Pt$_3$Cd (Cmmm), at the lattice parameters of Pt$_3$In by r²SCAN-L → electronic DOS in a window of about ±0.2 eV centered on the Fermi energy 0.791 states/eV per atom, ⟨v$_F$⟩ 4.265 10⁵ m/s
Ba4SnAs4 (P42/nmc) by r²SCAN+rVV10 → mean Bader charge on barium atoms 1.33 e, mean Bader charge on tin atoms 0.56 e, mean Bader charge on arsenic atoms -1.48 e
K$_2$MnCl$_4$Br$_2$ (I4/mmm) by LDA → volume per atom 24.0 Å³/atom
monoclinic HfO$_2$, C-Sn pair (C$_{O}$–Sn$_{Hf}$) by HSE06 → transition level (4+/2+) above E$_v$ 2.47 eV, transition level (4+/2+) below E$_c$ 3.21 eV, transition level (2+/2-) above E$_v$ 3.01 eV, transition level (2+/2-) below E$_c$ 2.67 eV
interface of AlGaN (Al content 81.25%) with AlGaN (Al content 50%), pseudomorphic on AlN(0001) by HSE06 + SOC (remark: this method failed a lab check: barrier for holes) → valence band step from Al$_{0.5}$Ga$_{0.5}$N to Al$_{0.8125}$Ga$_{0.1875}$N -0.363 eV
MgCdTe2 (P3m1) by HSE06 → computed smallest direct gap 2.22 eV, computed band gap including spin-orbit coupling 1.93 eV, computed min. direct gap (incl. SOC) 1.93 eV
Cs$_2$CuSb (Cmcm) by r²SCAN+rVV10 → E$_{hull}$ 44 meV/atom, atomisation energy per atom 2.54 eV atom⁻¹, crystal density 4.80 g cm⁻³, formation energy with SOC -0.418 eV atom⁻¹
TaPtTe$_5$ (Cmcm), mobile holes (h⁺) by r²SCAN + SOC (remark: The undoped crystal's own electrons and holes change the coefficient by 10 μV/K or more up to 10²¹ per cm³ at 300 K, up to 10²¹ at 600 K and up to 10²¹ at 900 K, and the second set's often at heavier doping and lower temperature too. Those values, of which some even have their sign reversed, hang on the overlap, and on giving electrons and holes the same relaxation time. r2SCAN can close a real gap) → Seebeck coefficient at 900 K and a carrier concentration of 1e+18 cm⁻³ 9 μV/K, Seebeck coefficient at 900 K and a carrier concentration of 1e+19 cm⁻³ 9 μV/K, Seebeck coefficient at 900 K and a carrier concentration of 1e+20 cm⁻³ 9 μV/K, Seebeck coefficient at 900 K and a carrier concentration of 1e+21 cm⁻³ 1 μV/K
RuRh3Al4 (P4/mmm) by r2SCAN → volume per atom 13.2 Å³/atom
ordered Mg$_{0.875}$Zn$_{0.125}$ (P$\bar{6}$m2) by PBEsol → basal-plane resistivity due to electron-phonon scattering at 300 K 8.129 μΩ cm, c-axis resistivity due to electron-phonon scattering at 300 K 6.736 μΩ cm, λ$_{ep}$ 0.314, conduction-electron mean free path at 300 K 15.74 nm
Ta$_2$V$_{0.75}$Cr$_{0.25}$O$_6$ (P4$_2$/mnm), chemically disordered alloy by HSE06 → computed bandgap energy 1.47 eV
Sc$_5$AgAu$_4$ (P4/mmm) by r2SCAN → real part of the dielectric constant at a wavelength of 633 nm -3.0, imaginary relative permittivity (2nk) at 633 nm 5.6
CrTiO$_4$ (I$\bar{4}$) by r²SCAN+U → crystal density 4.54 g cm⁻³, signed distance to the hull of all other phases (positive above) 49 meV/atom
ordered Sr$_{0.75}$Ca$_{0.25}$Se (Cmmm), n-type conduction by HSE06 + SOC → Seebeck coefficient at 300 K and a carrier concentration of 1e+18 cm⁻³ -488 μV/K, Seebeck coefficient at 300 K and a carrier concentration of 1e+19 cm⁻³ -293 μV/K, Seebeck coefficient at 300 K and a carrier concentration of 1e+20 cm⁻³ -119 μV/K, Seebeck coefficient at 300 K and a carrier concentration of 1e+21 cm⁻³ -29 μV/K
Hf$_2$ZnGa$_3$ (Cmmm) by r2SCAN → 5d orbital population per Hf atom (occupied states) 3.3, centre of gravity of the occupied Hf 5d states with respect to the Fermi energy -2.40 eV, 3d orbital population per Zn atom (occupied states) 9.9, centre of gravity of the occupied Zn 3d states with respect to the Fermi energy -7.63 eV, 4s orbital population per Ga atom (occupied states) 1.1, centre of gravity of the occupied Ga 4s states with respect to the Fermi energy -6.82 eV
VWRu$_6$ (P$\bar{6}$m2), neutral W-on-Ru antisite defect (W$_{Ru}$) (site 2 of 2), 24-atom host supercell by LDA → electronic DOS in a window of about ±0.4 eV centered on the Fermi energy 1.005 states/eV per atom
In$_4$Ta$_2$O$_{11}$ (P$\bar{1}$) by SevenNet-0 (machine-learned potential) → volume per atom 13.1 Å³/atom
ThVB$_4$ (Cmmm) by r2SCAN → electric field gradient V$_{zz}$ at Th 11.1 ×10²¹ V/m², η$_Q$(Th) 0.50, magnitude of C$_Q$(Th) 834 MHz, highest NQR transition frequency for Th 239 MHz, electric field gradient V$_{zz}$ at V -1.56 ×10²¹ V/m², η$_Q$(V) 0.10
Magnéli phase V5O9 (P-1) by PBE+U → net magnetization 0.50 μB/atom
YPd$_3$O$_6$ (Cmmm) by r2SCAN → mean Bader charge on yttrium atoms 2.27 e, mean Bader charge on palladium atoms 1.22 e, mean Bader charge on oxygen atoms -0.99 e
Rb2BaO2 (P-3m1) by BSE on r²SCAN → O K-edge XLD 0.69 Mb, redshift of the first oxygen K-edge peak from the conduction band onset by the Bethe-Salpeter equation 0.1 eV
CuInSiS$_4$ (I$\bar{4}$), F incorporated on the S sublattice (F$_{S}$), defect formation energy minimized over growth conditions by r²SCAN with HSE06 band edges → formation energy with the Fermi level at midgap 1.18 eV
Pd$_5$Te (C2/m) by r2SCAN → single-crystal elastic constant C44 52.8 GPa, single-crystal elastic constant C55 27.4 GPa, single-crystal elastic constant C66 50.5 GPa, single-crystal elastic constant C15 0.3 GPa, single-crystal elastic constant C25 9.1 GPa, single-crystal elastic constant C35 4.3 GPa
sodalite-type Ca$_4$Al$_6$O$_{13}$(100)/rhombohedral KLaS$_2$(10$\bar{1}$4) heterointerface by r²SCAN+rVV10 with HSE06 band edges → valence band step from KLaS$_2$ to Ca$_4$Al$_6$O$_{13}$ -1.13 eV, conduction band step from KLaS$_2$ to Ca$_4$Al$_6$O$_{13}$ 1.02 eV